Zr5Si3 in I4/mcm by r2SCAN, from the Fermi surface → mean plasma frequency 2.60 eV
Ba4CdSi6 in P-6m2 by PBE, from the Fermi surface → mean plasma frequency 1.90 eV
Zr2SnB2 in P-6m2 by r2SCAN, from the Fermi surface → mean plasma frequency 4.78 eV
PdTl2 in I4/mcm by r2SCAN, from the Fermi surface → mean plasma frequency 5.10 eV